Formula, Space group, Functional, Energy above the ground-state hull [meV per atom], Crystal binding energy relative to isolated atoms [eV/atom], Mass density [g/cm^3]
La3TcO6(BO3), No. 173, r2SCAN, 0.0, 6.61, 6.05